Calculations on HfRuRh2B (#123) with r2SCAN yield a theoretical band gap including spin-orbit coupling of 0.00 eV.